Task: estimate the PET-OMat-S (machine-learned potential) result for ordered AlSnSe1.5S0.5 in Fmm2 (-3% uniaxial strain along [010]).
Answer: lowest optical phonon at the zone centre (negative if imaginary) 48.65 cm⁻¹

Q: What does PET-OMAD-S (machine-learned potential) give for TaMo2Ga in P4/mmm?
A: The lowest optical phonon at the zone centre (negative if imaginary) is 145.1 cm⁻¹.

Q: What does PET-OMAD-S (machine-learned potential) give for ordered Sc0.4In0.4Ga0.2N in R-3m?
A: The lowest optical phonon at the zone centre (negative if imaginary) is 77.42 cm⁻¹, the mean lattice thermal conductivity at 300 K is 6.199 W/(m K), the lattice thermal conductivity across the c axis at 300 K is 6.902 W/(m K), the lattice thermal conductivity along the c axis at 300 K is 4.795 W/(m K) and the mean lattice thermal conductivity at 300 K with a single isotope of each element is 6.215 W/(m K).

Q: What does PBEsol give for PdO2F in C222_1?
A: The lowest optical phonon at the zone centre (negative if imaginary) is 117.2 cm⁻¹.

Task: estimate the PET-OMat-S (machine-learned potential) result for TiWAlC in P-3m1.
Answer: lowest optical phonon at the zone centre (negative if imaginary) 79.38 cm⁻¹

Q: What does PBEsol give for ScAgCuAl in F-43m?
A: The lowest optical phonon at the zone centre (negative if imaginary) is 105.5 cm⁻¹, the electron-phonon coupling constant λ is 0.343 and the electrons' mean free path at 300 K is 8.205 nm.

Task: estimate the GFN1-xTB (tight binding) result for h-BN in P63/mmc (+1.5% shear strain between [1-100] and [0001]).
Answer: lowest optical phonon at the zone centre (negative if imaginary) 11.35 cm⁻¹

Q: What does HSE06+D3(BJ) give for In2BiSbS2 in Cm (-1% uniaxial strain along [010])?
A: The lowest optical phonon at the zone centre (negative if imaginary) is 47.65 cm⁻¹.

Q: What does r2SCAN give for La3As2Bi in P-3m1?
A: The lowest optical phonon at the zone centre (negative if imaginary) is 67.99 cm⁻¹.

Task: estimate the MACE-MPA-0 (machine-learned potential) result for Mg4HgSe2Te3 in Imm2.
Answer: lowest optical phonon at the zone centre (negative if imaginary) 24.39 cm⁻¹

Q: What does MACE-MPA-0 (machine-learned potential) give for Zr2NbC2N in I4/mmm?
A: The lowest optical phonon at the zone centre (negative if imaginary) is 130.7 cm⁻¹.

Task: estimate the PBEsol result for Mg2Pb2SnS5 in R3m (+2.4% uniaxial strain along [0001]).
Answer: lowest optical phonon at the zone centre (negative if imaginary) 36.37 cm⁻¹

Q: What does r²SCAN+D3(BJ) give for CdSb2 in P4_32_12?
A: The lowest optical phonon at the zone centre (negative if imaginary) is 21.54 cm⁻¹.

Q: What does HISS give for AgCuF6 in R-3?
A: The lowest optical phonon at the zone centre (negative if imaginary) is 122.0 cm⁻¹.

Q: What does r2SCAN give for Nb4Cr in R-3m?
A: The lowest optical phonon at the zone centre (negative if imaginary) is 164.0 cm⁻¹.

Task: estimate the PBEsol result for Sc4NbV3Si4 in I-42m.
Answer: lowest optical phonon at the zone centre (negative if imaginary) 131.4 cm⁻¹